First-principles data

* InNaS4Y2 (P2/m): HSEsol cell volume (8 atoms) 190.7 Å³, volume per atom 23.84 Å³
* Mo2W (I4/mmm): DFT-r2SCAN unit cell volume 94.34 Å³, number of formula units Z 2